Computed values

orthorhombic Cu8Hg3Ge4RuTe8S8 (space group Imm2) by DFT-r2SCAN → cell volume V (64 atoms) 1507 Å³
orthorhombic BaTi2PdAs4 (space group Pbcm) by DFT-r2SCAN → cell volume V (Z = 8) 1402 Å³, volume per atom 21.90 Å³